- Rb2TaNiS4 (Fddd): HSE06 hybrid DFT maximum magnitude of the atomic-sphere moment μ(Ni) 0.91 μB
- orthorhombic BFe₂O₄ (Pmc2₁): HSE06 hybrid DFT maximum magnitude of the atomic-sphere moment μ(Fe) 3.94 μB, maximum magnitude of the atomic-sphere moment μ(O) 0.21 μB
- CsTl2Cu2F7 (Immm): HSE06 hybrid DFT maximum magnitude of the atomic-sphere moment μ(Cu) 0.81 μB
- CaCu2AlS4 (I-42m): HSE06 hybrid DFT maximum magnitude of the atomic-sphere moment μ(Cu) 0.21 μB
- CuCoAlO4 (P4122): HSE06 hybrid DFT maximum magnitude of the atomic-sphere moment μ(Co) 2.46 μB, maximum magnitude of the atomic-sphere moment μ(Cu) 1.06 μB, maximum magnitude of the atomic-sphere moment μ(O) 0.24 μB
- LiPb(CO3)2 (R-3): HSE06 hybrid DFT maximum magnitude of the atomic-sphere moment μ(Pb) 0.17 μB
- monoclinic AlCrLi₄O₆ (C2): HSE06 hybrid DFT maximum magnitude of the atomic-sphere moment μ(Cr) 0.95 μB
- CaAg(SeO3)2 (C2/c): HSE06 hybrid DFT maximum magnitude of the atomic-sphere moment μ(Ag) 0.49 μB, maximum magnitude of the atomic-sphere moment μ(O) 0.11 μB